We ran r2SCAN+rVV10 on NaAlS2O8 in No. 12 and found that its calculated density is 2.97 g/cm^3, its energy relative to the most stable decomposition products is -8 meV/atom and its cohesive energy per atom is 4.88 eV atom⁻¹. Experiment gives it a density of 2.85 g/cm³ (monoclinic).

We ran r2SCAN+rVV10 on AlBiS3 in No. 14 and found that its electric field gradient (EFG) Vzz at bismuth nuclei is -29.4 ×10²¹ V/m², its quadrupole asymmetry parameter for bismuth is 0.59, its magnitude of e²qQ/h at the Bi site is 300 MHz, its highest Bi NQR frequency is 48.5 MHz, its electric field gradient (EFG) Vzz at aluminum nuclei is -1.63 ×10²¹ V/m² and its quadrupole asymmetry parameter for aluminum is 0.96.

We ran r2SCAN+DMFT at 600 K on Nb6CrO7 in No. 148 (double counting: following, bands: r2scan, kelvin: 600) and found that its spectral weight on magnetic ions normalised to the total at the poorer edge of the DMFT energy gap, assigned 0 if there is no gap or a broad band sets it is 0.00 %.

We ran r2SCAN on elpasolite GdNaRb2F6 and found that its electric field gradient (EFG) Vzz at rubidium nuclei is 0.00 ×10²¹ V/m², its electric field gradient (EFG) Vzz at sodium nuclei is 0.00 ×10²¹ V/m², its electric field gradient (EFG) Vzz at gadolinium nuclei is 0.00 ×10²¹ V/m², its electric field gradient (EFG) Vzz at fluorine nuclei is 0.029 ×10²¹ V/m² and its quadrupole asymmetry parameter for fluorine is 0.00.

When 4H SiC(11-20) on a P3_221 SiO2(10-10) substrate is calculated with r2SCAN+rVV10 with HSE06 band edges, the valence band step from SiO2 to SiC is 3.00 eV and the conduction band step from SiO2 to SiC is -1.72 eV.

When BaPdBiO6 in P312 is calculated with HSE06 (remark: doubtful: the run may have ended in a false, metastable or unconverged electronic or spin state), the average DOS within approximately ±0.2 eV of the Fermi level is 0.627 states/eV per atom.

When Ga2Zr4S in No. 12 is calculated with r2SCAN, the intermediate-to-maximum principal plasma frequency ratio is 0.99, the solar absorptance αs (flat surface) is 47 %, the visible light transmission (VLT) at 200 nm film thickness is 0.00 %, the plasmonic figure of merit −ε′/ε″ at 555 nm is 0.00, the reflectance (555 nm) is 50 % and the reflectivity difference ΔR between polarisations at λ = 555 nm is 7 points.

We ran r2SCAN+U on gaspéite (NiCO3) and found that its √⟨u_c²⟩ of Ni at 298 K is 0.071 Å, its u_rms,⊥c(Ni, 298 K) is 0.062 Å, its √⟨u_c²⟩ of C at 298 K is 0.070 Å, its u_rms,⊥c(C, 298 K) is 0.062 Å, its √⟨u_c²⟩ of O at 298 K is 0.087 Å and its u_rms,⊥c(O, 298 K) is 0.068 Å.

When N_O in Si5O25P6 in No. 148 (site 18f at 0.02 0.82 0.41) is calculated with r2SCAN with HSE06 band edges, the zero-phonon line (ZPL) for electron capture at q = 0 is 5.21 eV, the reorganization energy for electron capture by the q = 0 defect is 1.45 eV, the average phonon energy ⟨ħω⟩ for electron trapping at a defect of charge 0 is 106 meV, the lower bound on the Huang–Rhys factor S for electron capture in charge state 0 is 13.8, the classical barrier height Eb for radiationless electron capture at defect charge 0 is 2.43 eV and the vertical emission energy for radiative electron capture by the 0 state is 3.76 eV.

We ran r2SCAN on Ag2Sn2Bi in P4/mbm and found that its Bi 6s orbital occupancy per atom is 1.9, its occupied Bi 6s band centre relative to EF is -10.86 eV, its Bi 6p orbital occupancy per atom is 3.1 and its occupied Bi 6p band centre relative to EF is -2.90 eV.

When MoBa3O6 in No. 148 is calculated with r2SCAN, the Ba-projected ⟨ωph⟩ is 103 1/cm, the Mo-projected ⟨ωph⟩ is 249 1/cm and the O-projected ⟨ωph⟩ is 365 1/cm.

We ran r2SCAN+SOC on positive charge carriers (holes) in Cr4BiAgO14 in No. 79 (remark: The holes are so heavy that they may hop rather than move in bands, which the calculation assumes) and found that its thermoelectric power at 900 K and a carrier density of 1e+18 cm⁻³ is 802 uV/K, its thermoelectric power at 900 K and a carrier density of 1e+19 cm⁻³ is 611 uV/K, its thermoelectric power at 900 K and a carrier density of 1e+20 cm⁻³ is 412 uV/K and its thermoelectric power at 900 K and a carrier density of 1e+21 cm⁻³ is 211 uV/K.

When Al2SiS in I-42d is calculated with HSE06+SOC, the intrinsic Seebeck coefficient at 900 K is -506 uV/K.

When Ni2CeSb2 in No. 129 is calculated with r2SCAN, the nearest-neighbour bond length d(Ni–Sb) is 2.50 Å and the nearest-neighbour bond length d(Ce–Ni) is 3.26 Å.

When ThAgSn in P63/mmc is calculated with r2SCAN, the interband imaginary permittivity ε″ at 3 eV is 14 and the interband imaginary permittivity ε″ at 5 eV is 9.6.

When TiMgRbF6 in No. 74 is calculated with r2SCAN+U, the formation enthalpy is -3.63 eV atom⁻¹.

We ran r2SCAN+rVV10 on ZrAgRbSeS2 in No. 11 and found that its electric field gradient (EFG) Vzz at zirconium nuclei is -4.09 ×10²¹ V/m², its quadrupole asymmetry parameter for zirconium is 0.95, its magnitude of e²qQ/h at the Zr site is 17.4 MHz, its highest Zr NQR frequency is 4.64 MHz, its electric field gradient (EFG) Vzz at selenium nuclei is 16.2 ×10²¹ V/m² and its quadrupole asymmetry parameter for selenium is 0.20.

We ran r2SCAN+rVV10 on Sr6O14 in No. 12 and found that its formation enthalpy is -1.95 eV atom⁻¹.

When a-SnO2–WO3–In2O3 (78.9 mol% SnO2, 15.8 mol% WO3, 5.3 mol% In2O3) is calculated with r2SCAN+rVV10 (remark: a learned potential made the glass; this method failed its lab check; its conductivities tend to be low), the thermal conductivity (Allen-Feldman, 100 K) is 0.403 W m-1 K-1, the thermal conductivity (Allen-Feldman, 150 K) is 0.538 W m-1 K-1, the thermal conductivity (Allen-Feldman, 200 K) is 0.633 W m-1 K-1, the thermal conductivity (Allen-Feldman, 250 K) is 0.700 W m-1 K-1, the thermal conductivity (Allen-Feldman, 400 K) is 0.807 W m-1 K-1 and the thermal conductivity (Allen-Feldman, 500 K) is 0.840 W m-1 K-1.

We ran mBEEF on Pt5Pd in No. 12 and found that its computed Eg is 0.00 eV.

When Al2SrTeO6 in No. 15 is calculated with r2SCAN, the magnitude of e²qQ/h at the Al site is 6.73 MHz, the highest Al NQR frequency is 1.91 MHz, the electric field gradient (EFG) Vzz at tellurium nuclei is -45.3 ×10²¹ V/m² and the quadrupole asymmetry parameter for tellurium is 0.28.

When LiAg3Ti2Se6 in P31m is calculated with r2SCAN+rVV10, the mean atomic volume is 21.7 Å3/atom.

When C16H32CoN6O14 in No. 2 is calculated with r2SCAN+rVV10, the convex hull distance ΔE_hull is 154 meV/atom, the cohesive energy per atom is 4.50 eV atom⁻¹ and the calculated density is 1.67 g/cm^3.

When MoBa2O5 in No. 33 (at 600 K) is calculated with r2SCAN, the 50% quantile of the κL-weighted phonon frequency distribution is 43 1/cm and the 90% quantile of the κL-weighted phonon frequency distribution is 298 1/cm.